compound	symmetry	functional	estimated depth of Eu²⁺'s 5d level below the conduction band [eV]
BaLu2F8	C2/m	r²SCAN+U, at the ground state's structure	1.01